{"compound": "Bi3Te4", "space_group": "Cmmm, #65", "method": "r2SCAN+rVV10", "fraction of daylight transmitted by a 10-nm-thick film [%]": 14, "hyperbolic bandwidth [eV]": 0.00, "average interband contribution to Im(ε) in the 800–2500 nm range": 8.9}
{"compound": "ordered CuSe0.5S0.5", "space_group": "P-4m2, #115", "method": "r²SCAN", "fraction of daylight transmitted by a 10-nm-thick film [%]": 88, "hyperbolic bandwidth [eV]": 0.00, "average interband contribution to Im(ε) in the 800–2500 nm range": 13}
{"compound": "N4Sc2YZr", "space_group": "R3m, #160", "method": "r²SCAN", "fraction of daylight transmitted by a 10-nm-thick film [%]": 88, "hyperbolic bandwidth [eV]": 0.06, "average interband contribution to Im(ε) in the 800–2500 nm range": 12}
{"compound": "BaMn2O5Y", "space_group": "P4/mmm, #123", "method": "r2SCAN+U", "fraction of daylight transmitted by a 10-nm-thick film [%]": 95, "hyperbolic bandwidth [eV]": 1.09, "average interband contribution to Im(ε) in the 800–2500 nm range": 0.04}
{"compound": "RbB6 (rubidium hexaboride)", "space_group": "Pm-3m, #221", "method": "r²SCAN", "fraction of daylight transmitted by a 10-nm-thick film [%]": 96, "average interband contribution to Im(ε) in the 800–2500 nm range": 8.2}
{"compound": "orthorhombic CaNbO3", "method": "r²SCAN", "fraction of daylight transmitted by a 10-nm-thick film [%]": 96, "hyperbolic bandwidth [eV]": 0.00, "average interband contribution to Im(ε) in the 800–2500 nm range": 1.9}
{"compound": "ordered Ba0.5Sr0.5AuGa", "space_group": "P-3m1, #164", "method": "r²SCAN", "fraction of daylight transmitted by a 10-nm-thick film [%]": 42, "hyperbolic bandwidth [eV]": 0.00, "average interband contribution to Im(ε) in the 800–2500 nm range": 23}
{"compound": "La4O4P3", "space_group": "Amm2, #38", "method": "r²SCAN", "fraction of daylight transmitted by a 10-nm-thick film [%]": 77, "hyperbolic bandwidth [eV]": 0.75, "average interband contribution to Im(ε) in the 800–2500 nm range": 0.17}
{"compound": "Al3C3Ti", "space_group": "P63/mmc, #194", "method": "r²SCAN", "fraction of daylight transmitted by a 10-nm-thick film [%]": 57, "hyperbolic bandwidth [eV]": 0.90, "average interband contribution to Im(ε) in the 800–2500 nm range": 1.6}
{"compound": "F8In2Ta", "space_group": "P-1, #2", "method": "r2SCAN+rVV10", "fraction of daylight transmitted by a 10-nm-thick film [%]": 96, "hyperbolic bandwidth [eV]": 0.83, "average interband contribution to Im(ε) in the 800–2500 nm range": 0.37}
{"compound": "CuMg2GeSe4", "space_group": "I-42m", "method": "r2SCAN+rVV10", "fraction of daylight transmitted by a 10-nm-thick film [%]": 65, "hyperbolic bandwidth [eV]": 0.34, "average interband contribution to Im(ε) in the 800–2500 nm range": 2.3}
{"compound": "Ca3Ag7Zn4", "space_group": "C2/m", "method": "r²SCAN", "fraction of daylight transmitted by a 10-nm-thick film [%]": 35, "hyperbolic bandwidth [eV]": 0.00, "average interband contribution to Im(ε) in the 800–2500 nm range": 47}
{"compound": "C8Sr", "space_group": "Fddd, #70", "method": "r²SCAN", "fraction of daylight transmitted by a 10-nm-thick film [%]": 75, "hyperbolic bandwidth [eV]": 0.87, "average interband contribution to Im(ε) in the 800–2500 nm range": 9.0}
{"compound": "CuO6RhSr2", "space_group": "I4/m, #87", "method": "r²SCAN", "fraction of daylight transmitted by a 10-nm-thick film [%]": 57, "hyperbolic bandwidth [eV]": 0.00, "average interband contribution to Im(ε) in the 800–2500 nm range": 13}
{"compound": "ordered Hf0.75Zr0.25N", "space_group": "P63/mmc, #194", "method": "r²SCAN", "fraction of daylight transmitted by a 10-nm-thick film [%]": 39, "hyperbolic bandwidth [eV]": 0.00, "average interband contribution to Im(ε) in the 800–2500 nm range": 62}
{"compound": "Ag2AlBa", "space_group": "P63/mmc, #194", "method": "r²SCAN", "fraction of daylight transmitted by a 10-nm-thick film [%]": 52, "hyperbolic bandwidth [eV]": 0.00, "average interband contribution to Im(ε) in the 800–2500 nm range": 20}
{"compound": "CIrY2Zn", "space_group": "P4/mmm, #123", "method": "r²SCAN", "fraction of daylight transmitted by a 10-nm-thick film [%]": 30, "hyperbolic bandwidth [eV]": 0.00, "average interband contribution to Im(ε) in the 800–2500 nm range": 21}
{"compound": "BaMg2Pt3", "space_group": "P6/mmm, #191", "method": "r²SCAN", "fraction of daylight transmitted by a 10-nm-thick film [%]": 37, "hyperbolic bandwidth [eV]": 0.00, "average interband contribution to Im(ε) in the 800–2500 nm range": 26}